[hybrid DFT (HSE06)] Ni5B3 (space group Fmmm, #69), substitutional Au impurity at the Ni site (4-fold site), 1 out of 20: density of states within about 0.4 eV of the Fermi level = 0.315 states/eV per atom
[DFT (r2SCAN)] Am2KF8 (space group C2/m, #12): electrons per atom (filled shells, F 2p) = 5.5, band centre from the Fermi level (filled shells, F 2p) = -4.03 eV
[r2SCAN+rVV10] Bi3CuY5 (space group P-62m, #189): states at the Fermi level = 0.71 per eV per atom
[r2SCAN+rVV10] La4AsSe3 (space group Pm-3m): plasma frequency = 4.64 eV, rms Fermi velocity = 7.05 ×10⁵ m/s, resistivity times mean free path = 16.3 ×10⁻¹⁶ Ω m²
[DFT (r2SCAN)] GaNb4C2 (space group R-3m, #166): interband ε2 (0.5 eV) = 32, interband ε2 (0.75 eV) = 32, interband ε2 (1 eV) = 29, interband ε2 (1.25 eV) = 23, interband ε2 (1.5 eV) = 23, interband ε2 (2 eV) = 26
[r2SCAN+U] LiCrB2O6H (space group Cc, #9): shear modulus = 90 GPa, Young's modulus = 220 GPa
[hybrid DFT (HSE06)] RuK4H6 (space group R-3c, #167): calculated least direct gap = 2.27 eV, calculated band gap with spin-orbit coupling = 2.21 eV
[r2SCAN+rVV10] interface between La(111) and CaF2(110) (fluorite structure) (remark: this method failed a lab check: a work of adhesion's change between two substrates): work of separation = 0.750 J/m², work of adhesion (at most twice the metal's surface energy) = 0.754 J/m², contact angle = 96.6 degrees
[hybrid DFT (HSE06)] GaZnON (space group P3m1, #156): volume = 11.6 Å³ per atom
[hybrid DFT (HSE06)] InTlS (space group P21/m, #11): calculated least direct gap = 0.47 eV, calculated band gap with spin-orbit coupling = 0.18 eV, calculated least direct gap with spin-orbit coupling = 0.46 eV
[r2SCAN+rVV10] ThK3Cl7 (space group Cm, #8): energy above hull = 32 meV/atom, cohesive energy = 4.10 eV/atom, density = 2.81 g/cm³, formation energy with spin-orbit coupling = -2.439 eV/atom
[r2SCAN+rVV10 with HSE06 band edges] hexagonal Ta2AlC(0001)/orthorhombic AlGaN2(010) [wurtzite (10-10)] stack, coincidence cell 4 (remark: this method failed a lab check: a barrier's change between two metals on one substrate): electron barrier = 1.59 eV, hole barrier = 2.80 eV
[DFT (r2SCAN)] ordered W0.5Mo0.5Ni3 (space group Pmm2, #25): formation energy = -0.06 eV per atom
[DFT (r2SCAN)] amorphous La73Si27 oxide (remark: a learned potential made the glass): static dielectric constant = 19.112
[r2SCAN with HSE06 band edges] beta-Mo2HfO8 (space group C2/c, #15), substitutional Nb impurity at the Mo site (remark: further charges may be stable): transition level above valence band (+2/+1) = 1.06 eV, transition level below conduction band (+2/+1) = 3.31 eV, transition level above valence band (+1/-1) = 1.43 eV, transition level below conduction band (+1/-1) = 2.95 eV
[DFT (PBEsol)] CuRhHfSi2 (space group I-4m2, #119): phonon-limited resistivity at 300 K = 31.2 μΩ cm
[hybrid DFT (HSE06)] Sc2Ba3O6 (space group I4/mmm, #139): calculated least direct gap = 3.41 eV
[DFT (r2SCAN)] SnRhLa3 (space group Amm2, #38): mean Bader basin volume (La) = 26.6 Å³, mean Bader basin volume (Rh) = 29.4 Å³, mean Bader basin volume (Sn) = 45.0 Å³
[r2SCAN+U] V3NpCs2F12 (space group R-3m, #166): formation energy = -3.33 eV per atom
[r2SCAN+U] MnBa2PoO6 (space group Fm-3m, #225): energy above hull = 26 meV/atom, density = 7.43 g/cm³, formation energy with spin-orbit coupling = -2.199 eV/atom
[r2SCAN+rVV10] tetragonal Hf5Te4(100) deposited on orthorhombic LaRh(001): work of separation = 1.64 J/m², shortest distance across = 2.58 Å, contact potential = 0.753 eV
[DFT (r2SCAN)] La2RuCuN (space group P4/mmm): states at the Fermi level = 0.39 per eV per atom
[hybrid DFT (HSE06)] Pt3Mg3Ge (space group R-3m, #166): density of states within about 0.2 eV of the Fermi level = 0.307 states/eV per atom
[r2SCAN+U] VTa2Ba3O9 (space group P-3m1, #164), evaluated at temperature T = 600 K: lattice thermal conductivity within one 100 nm grain (a) = 3.1 W/(m K), lattice thermal conductivity within one 100 nm grain (b) = 3.1 W/(m K), lattice thermal conductivity within one 100 nm grain (c) = 2.6 W/(m K)